According to r2SCAN+rVV10, tetragonal Ag4BaTe3 in P4/mmm has a calculated band gap of 0.5 eV.

According to r²SCAN, orthorhombic Ga2AgSc in Pnma has a sunlight absorbed by an opaque piece of 42 %, a daylight through a 10 nm film of 14 %, a width of hyperbolic range of 0.00 eV and a mean interband ε2 from 800 to 2500 nm of 36.

At the HSE level, the (101) surface plane of tetragonal CuSr2 in I4/mcm (slab thickness = 10.3 Å) shows a calculated band gap of 0.0 eV.

At the r2SCAN+U level, cubic PuMnRa2O6 in Fm-3m shows a mean Bader charge (Ra) of 1.61 e, a mean Bader charge (Mn) of 1.98 e, a mean Bader charge (Pu) of 2.38 e and a mean Bader charge (O) of -1.26 e.

At the r2SCAN+rVV10 level, BaAg2SiTe2Se2 in C2 shows a mean phonon frequency (Ag) of 67 cm-1, a mean phonon frequency (Ba) of 75 cm-1, a mean phonon frequency (Si) of 344 cm-1, a mean phonon frequency (Te) of 102 cm-1 and a mean phonon frequency (Se) of 131 cm-1.

At the r2SCAN+rVV10 level, RbCa2PuCl8 in P2/m shows a net moment of 0.4 μB per atom.

According to r2SCAN + SOC, holes in tetragonal Ti2SrBa2O7 in I4/mmm has a Seebeck coefficient at 600 K (doping 1e+18 per cm³) of 853 μV/K, a Seebeck coefficient at 600 K (doping 1e+19 per cm³) of 655 μV/K, a Seebeck coefficient at 600 K (doping 1e+20 per cm³) of 456 μV/K and a Seebeck coefficient at 600 K (doping 1e+21 per cm³) of 258 μV/K.

According to HSE, In on Hf's site next to a vacancy of O in monoclinic HfO2 in P21/c has a transition level above valence band (+2/+1) of 0.22 eV, a transition level below conduction band (+2/+1) of 5.47 eV, a transition level above valence band (+1/-1) of 3.52 eV, a transition level below conduction band (+1/-1) of 2.17 eV, a transition level above valence band (-1/-2) of 5.46 eV and a transition level below conduction band (-1/-2) of 0.22 eV.